[r²SCAN] KPt5Ge2 (potassium platinum germanide) [Immm]: field gradient Vzz (K) = 1.16 ×10²¹ V/m², field gradient's asymmetry (K) = 0.72, quadrupole coupling size (K) = 1.69 MHz, highest NQR line (K) = 0.915 MHz, field gradient Vzz (Ge) = 9.46 ×10²¹ V/m², field gradient's asymmetry (Ge) = 0.45
[r²SCAN] (010) PdTeO4 surface [Cmmm]: surface energy = 0.68 J/m2
[r²SCAN] intermetallic YMg2Ga [P4/mmm]: volume = 22.3 Å³/atom
[r²SCAN+rVV10] amorphous Y–Hf–O–N (21.8 at.% Y, 17.9 at.% Hf, 44 at.% O and 16.3 at.% N) (remark: a learned potential made the glass): Cahill-Pohl minimum thermal conductivity at 300 K = 0.88 W/(m K), Cahill-Pohl minimum thermal conductivity at high temperature = 0.98 W/(m K), longitudinal speed of sound = 5.03 km/s, transverse speed of sound = 2.60 km/s
[HSE06+BSE] SrN6 [Fddd], at 7.5 GPa: binding energy of the lowest direct exciton = 1.780 eV, refractive index at 589 nm with excitons = 1.873
[r²SCAN] BaGaH5 (barium gallium hydride) [P21] (remark: signs depend on the cell's orientation): second-harmonic coefficient (d23) = 1.25 pm/V, second-harmonic coefficient (d22) = 0.85 pm/V, second-harmonic coefficient (d16) = 0.04 pm/V, second-harmonic coefficient (d14) = 0.00 pm/V
[r²SCAN with HSE06 band edges] Pt/SiGe(001) stack (remark: this method failed a lab check: a barrier's change between two nitrides or other such compounds on Si or Ge): electron barrier = 0.934 eV, hole barrier = 0.100 eV
[DD-RSH-CAM] hexagonal zinc metatitanate, lithium-for-zinc substitution (remark: further charges may be stable): transition level above valence band (+1/-1) = 1.53 eV, transition level below conduction band (+1/-1) = 4.53 eV
[r²SCAN+rVV10] Cs2LiLuAs2 (cesium lithium lutetium arsenide) [Ibam]: mean Bader charge (Cs) = 0.69 e, mean Bader charge (Li) = 0.88 e, mean Bader charge (Lu) = 1.64 e, mean Bader charge (As) = -1.94 e
[PBEsol+SOC] cubic perovskite strontium titanate, silicon-for-oxygen substitution, 1 in 24: net spin moment of the cell = 2.025 μB, largest spin moment on one atom = 0.448 μB, largest orbital moment on one atom, in size = 0.002 μB
[r²SCAN] Li2Si3O7 (lithium trisilicate) [Pbcm]: bulk modulus = 75 GPa
[r²SCAN] intermetallic Pd7In5 [Immm]: volume = 17.0 Å³/atom
[r²SCAN] intermetallic V6MnFe [P4/mmm]: states at the Fermi level per eV per atom of its element (V 3d) = 0.75, states at the Fermi level per eV per atom of its element (Mn 3d) = 0.37, states at the Fermi level per eV per atom of its element (Fe 3d) = 0.42
[GGA-PBEsol] YGaAl2N4 (yttrium gallium aluminum nitride) [Pmm2], +3.6% uniaxial strain along [010], other dimensions held: static dielectric constant = 11.8
[GGA-PBEsol] Hf7SnO16 [I-4m2]: bulk modulus = 175 GPa
[r²SCANh+SOC] Ca4N2ClI [R-3m]: calculated band gap = 3.14 eV
[r²SCAN] SrCaCd2O4 [Cmmm]: mean Bader basin volume (Sr) = 15.2 Å³, mean Bader basin volume (Ca) = 11.2 Å³, mean Bader basin volume (Cd) = 15.3 Å³, mean Bader basin volume (O) = 14.0 Å³
[r²SCAN+rVV10] PdC10N2H10Cl6 [P-1]: electron density of states mass = 4.6 m_e, effective density of conduction states at 300 K = 2.5e+20 per cm³, distance to the next conduction band = 0.26 eV, hole density of states mass = 18 m_e, effective density of valence states at 300 K = 2e+21 per cm³, distance to the next valence band = 0.01 eV
[r²SCAN+rVV10] HPbSeCl [C2/m], +3% biaxial strain in the (001) plane: lowest optical phonon at the zone centre (negative if imaginary) = 29.88 cm⁻¹
[r²SCAN] MgZn3S4 [P-43m], (110) surface: surface energy = 0.58 J/m2
[r²SCAN] Ca3MgIn2 [Cmmm]: shear modulus = 20.9 GPa, Young's modulus = 52.1 GPa, Poisson ratio = 0.25, density = 3.57 g/cm³, hydrostatic bulk modulus = 34.2 GPa, universal anisotropy index = 3.2
[r²SCAN] TaCaSbO6 [P-31c], at 300 K: median free path (heat carriers) = 35 nm, median speed (heat carriers) = 2.9 km/s, median lifetime (heat carriers) = 13 ps
[r²SCAN+rVV10] GdICl2 [C2/m]: energy above hull = 46 meV/atom, cohesive energy = 4.37 eV/atom, density = 4.19 g/cm³, formation energy with spin-orbit coupling = -2.273 eV/atom
[r²SCAN] intermetallic Ba2Pt3Sn5 [Ibam]: resistivity times mean free path along worst axis = 31.3 ×10⁻¹⁶ Ω m²